TiO(SO4) (space group Cc) | r²SCAN+D4 | total spin moment 0.00 μB/formula unit
MnCaI4 (space group C2/m) | r²SCAN+rVV10 | magnetic moment 0.00 μB/formula unit
Ca2Fe6P5 (space group I4/mmm) | DFT (PBE) (remark: other calculations of this phase find no net moment) | total magnetic moment 1.64 μB per formula unit
Ni(NH3)4(SCN)2 (space group C2/m) | r²SCAN+rVV10 | net magnetic moment 2.00 μB/formula unit
VTi2GaO8 (space group Pc) | r²SCAN+rVV10 | magnetic moment 0.00 μB per formula unit
Sn4Au3Mn (space group P-3m1) | r2SCAN meta-GGA | magnetic moment per formula unit 3.85 μB
Nb24YLa7O72 (space group Cm) | r2SCAN meta-GGA | total spin moment 0.00 μB per formula unit
IrCuO4 (space group Cmmm) | r2SCAN meta-GGA | total spin moment 0.00 μB per formula unit
Hf4Zn4Cd2Ba7O21 (space group I-4m2) | r2SCAN meta-GGA | net moment per formula unit 0.00 μB
cubic NiAs2 | r2SCAN meta-GGA | total magnetic moment 0.00 μB/formula unit
Fe2Pt7 (space group Fmmm) | SCAN+rVV10 (remark: another spin order may be lower) | net magnetic moment 8.86 μB/formula unit
Ta4CdMg7O18 (space group P3) | r²SCAN+rVV10 | total magnetic moment 0.00 μB/formula unit
AuPdMn2 (space group I4/mmm) | r2SCAN meta-GGA | total spin moment 0.00 μB per formula unit
CsMnCrF6 (space group Imma) | PBE+U (remark: other calculations of this phase find no net moment) | M_tot 8.00 μB per formula unit
Ba2TeBr2 (space group P-3m1) | r2SCAN meta-GGA | magnetic moment 0.00 μB/formula unit
Fe2Rh4Pt3 (space group P-1) | r2SCAN meta-GGA | net moment 0.00 μB/formula unit
Zn2Pd3Ti (space group P4/mmm) | HSE03 | magnetic moment per formula unit 0.85 μB
CuCeGeH (space group P-3m1) | r2SCAN meta-GGA | net moment per formula unit 0.00 μB
L12 CrPd3 (space group Pm-3m) | DFT-LDA (remark: not the ground state) | magnetic moment 2.45 μB/formula unit
Nb2TaN5 (space group Cmc21) | r²SCANh | total spin moment 0.00 μB/formula unit
AgCr2N (space group Pmmn) | DFT (PBEsol) (remark: not the ground state) | magnetic moment per formula unit 2.63 μB
Co12Mn5Y2 (space group R-3m) | r2SCAN meta-GGA | total magnetic moment 36.09 μB/formula unit
InNi6Te2 (space group I-4m2) | r2SCAN meta-GGA | total spin moment per formula unit 0.00 μB
Mn2SrBaO5 (space group Pbam) | r²SCAN+U | total spin moment 0.00 μB/formula unit
Rb3Mg2PuCl9 (space group P-3m1) | r²SCAN+U | M_tot 6.0 μB per formula unit
Co2P (space group P-6) | r2SCAN meta-GGA | M_tot 0.00 μB per formula unit
Zn2Cr3HfN2 (space group Cm) | HSE06 hybrid DFT (remark: another spin order may be lower) | total magnetic moment 7.77 μB/formula unit
Co3Zr2Ba2O8 (space group I4/mmm) | DFT (PBEsol) (remark: another spin order may be lower) | net magnetic moment 2.93 μB per formula unit
BiNa2K (space group Fm-3m) | r2SCAN meta-GGA | net moment m per formula unit 0.00 μB
Al2GaMn (space group I4/mmm) | r2SCAN meta-GGA | total magnetic moment 0.00 μB/formula unit
Co6Mn4CrVB6 (space group Amm2) | r2SCAN meta-GGA | magnetic moment per formula unit 20.09 μB
ZrBi2O5 (space group Pnma) | r²SCAN+rVV10 | magnetic moment 0.00 μB/formula unit